WNbTe4 (Cmm2) / PBEsol+DMFT / Sommerfeld constant 8.070 mJ/(mol K²)
SrAg2RhF8 (P2/m) / DFT (r2SCAN) / vib. entropy (50 K) 42 J/(mol K) / vib. entropy (100 K) 118 J/(mol K) / vib. entropy (200 K) 251 J/(mol K) / vib. entropy (298 K) 349 J/(mol K) / vib. entropy (600 K) 544 J/(mol K) / vib. entropy (1000 K) 694 J/(mol K)
YAg4Al8 (I4/mmm) / DFT (r2SCAN) / E above hull 25 meV/atom / cohesive energy E_c 3.57 eV per atom / DOS at the Fermi level 0.26 per eV per atom / Sommerfeld constant without mass enhancement 8.1 mJ/(mol K²) / density 5.42 g/cc
La6Sb2PSe3 (C2/m) / r2SCAN+rVV10 / E above hull 25 meV/atom / cohesive energy E_c 5.51 eV per atom / DOS at the Fermi level 0.39 per eV per atom / Sommerfeld constant without mass enhancement 11.0 mJ/(mol K²) / density 6.15 g/cc / energy of formation including the spin-orbit interaction -1.962 eV per atom
1T-niobium(IV) telluride (NbTe2) / PBEsol+DMFT / Sommerfeld constant 5.514 mJ/(mol K²) [experimental value: NbTe2 (C2/m): Sommerfeld coefficient 3 mJ/(mol K²)]
SrRh4Si4 (P42/nmc) / DFT (r2SCAN) / E above hull 96 meV/atom / cohesive energy E_c 5.52 eV per atom / DOS at the Fermi level 0.43 per eV per atom / Sommerfeld constant without mass enhancement 9.09 mJ/(mol K²) / density 7.11 g/cc
VCo2Zn (Fm-3m) / DFT (r2SCAN) / E above hull 0.0 meV/atom / cohesive energy E_c 4.05 eV per atom / DOS at the Fermi level 0.35 per eV per atom / Sommerfeld constant without mass enhancement 3.32 mJ/(mol K²) / density 8.34 g/cc
La2AlSb4 (P-4m2) / r2SCAN+rVV10 / E above hull 31 meV/atom / cohesive energy E_c 4.26 eV per atom / DOS at the Fermi level 0.26 per eV per atom / Sommerfeld constant without mass enhancement 4.20 mJ/(mol K²) / density 6.40 g/cc / energy of formation including the spin-orbit interaction -0.920 eV per atom
B2 titanium monoaluminide (TiAl) / PBEsol+DMFT / Sommerfeld constant 7.362 mJ/(mol K²)
FeCuGe (Cmcm), on the lattice of FeCuSi / PBEsol+DMFT / Sommerfeld constant 13.914 mJ/(mol K²)
Y2PdAl8 (P4/mmm) / DFT (r2SCAN) / E above hull 33 meV/atom / cohesive energy E_c 4.25 eV per atom / DOS at the Fermi level 0.26 per eV per atom / Sommerfeld constant without mass enhancement 6.8 mJ/(mol K²) / density 4.07 g/cc
Sr6(BP4O16)(PO4) (I-4c2) / DFT (r2SCAN) / molar heat capacity at constant volume at 50 K 122 J/(mol K) / molar heat capacity at constant volume at 100 K 269 J/(mol K) / molar heat capacity at constant volume at 200 K 432 J/(mol K) / molar heat capacity at constant volume at 298 K 534 J/(mol K) / molar heat capacity at constant volume at 600 K 691 J/(mol K) / molar heat capacity at constant volume at 1000 K 755 J/(mol K)
Ba2In4GaSn3 (P-4m2) / DFT (r2SCAN) / E above hull 36 meV/atom / cohesive energy E_c 3.07 eV per atom / DOS at the Fermi level 0.27 per eV per atom / Sommerfeld constant without mass enhancement 6.3 mJ/(mol K²) / density 6.30 g/cc / energy of formation including the spin-orbit interaction -0.443 eV per atom
Zr6GeSb2 (P-62m) / DFT (r2SCAN) / E above hull 0.0 meV/atom / cohesive energy E_c 5.59 eV per atom / DOS at the Fermi level 0.30 per eV per atom / Sommerfeld constant without mass enhancement 6.30 mJ/(mol K²) / density 7.27 g/cc / energy of formation including the spin-orbit interaction -0.799 eV per atom
LaAuS (R-3m) / r2SCAN+rVV10 / E above hull 134 meV/atom / cohesive energy E_c 5.32 eV per atom / DOS at the Fermi level 0.33 per eV per atom / Sommerfeld constant without mass enhancement 2.31 mJ/(mol K²) / density 7.97 g/cc / energy of formation including the spin-orbit interaction -1.607 eV per atom
BaMgPF (P4/nmm) / PET-OMAD-S (machine-learned potential) / lowest optical-branch frequency at the BZ center (negative for an imaginary mode) 74.13 cm⁻¹ / linear CTE α_avg (300 K) 18.20 ×10⁻⁶ K⁻¹ / Grüneisen coefficient at a temperature of 300 K 1.470 / C_p(300 K) 93.96 J/(mol K) / S_298.15 122.72 J/(mol K)
Ta4W (I4/m) / DFT (r2SCAN) / E above hull 1 meV/atom / cohesive energy E_c 8.01 eV per atom / DOS at the Fermi level 1.01 per eV per atom / Sommerfeld constant without mass enhancement 11.85 mJ/(mol K²) / density 17.15 g/cc / energy of formation including the spin-orbit interaction -0.050 eV per atom
BaAg2GeSeS3 (P1) / r2SCAN+rVV10 / molar heat capacity at constant volume at 50 K 81.6 J/(mol K) / molar heat capacity at constant volume at 100 K 132.8 J/(mol K) / molar heat capacity at constant volume at 200 K 173.6 J/(mol K) / molar heat capacity at constant volume at 298 K 186.4 J/(mol K) / molar heat capacity at constant volume at 600 K 196.0 J/(mol K) / molar heat capacity at constant volume at 1000 K 198.4 J/(mol K)
Ti2NbAuN (P4/mmm) / DFT (r2SCAN) / E above hull 62 meV/atom / cohesive energy E_c 5.75 eV per atom / DOS at the Fermi level 0.47 per eV per atom / Sommerfeld constant without mass enhancement 5.50 mJ/(mol K²) / density 9.19 g/cc / energy of formation including the spin-orbit interaction -0.971 eV per atom
ScIrSn (P63/mmc) / DFT (r2SCAN) / E above hull 61 meV/atom / cohesive energy E_c 5.60 eV per atom / DOS at the Fermi level 0.40 per eV per atom / Sommerfeld constant without mass enhancement 2.82 mJ/(mol K²) / density 10.63 g/cc / energy of formation including the spin-orbit interaction -0.789 eV per atom
SrO (P63/mmc), started as wurtzite / DFT (r2SCAN) / S_298.15 53.36 J/(mol K) [experimental value: SrO (Fm-3m): standard entropy 54.4 J/(mol K) (298 K)]
ZnSeO3·H2O (P21/c) / r2SCAN+rVV10 / vib. entropy (50 K) 12.0 J/(mol K) / vib. entropy (100 K) 40.0 J/(mol K) / vib. entropy (200 K) 96.8 J/(mol K) / vib. entropy (298 K) 144.0 J/(mol K) / vib. entropy (600 K) 246.4 J/(mol K) / vib. entropy (1000 K) 333.6 J/(mol K) [experimental value: standard entropy 39 cal/(mol K) for ZnSeO3(H2O)1 (298 K)]
CaPd2Au5 (Pbam) / DFT (r2SCAN) / E above hull 51 meV/atom / cohesive energy E_c 3.78 eV per atom / DOS at the Fermi level 0.25 per eV per atom / Sommerfeld constant without mass enhancement 4.64 mJ/(mol K²) / density 14.54 g/cc / energy of formation including the spin-orbit interaction -0.354 eV per atom
Nb2MoRh9 (P4/mmm) / DFT (r2SCAN) / E above hull 21 meV/atom / cohesive energy E_c 6.08 eV per atom / DOS at the Fermi level 0.54 per eV per atom / Sommerfeld constant without mass enhancement 15.4 mJ/(mol K²) / density 11.67 g/cc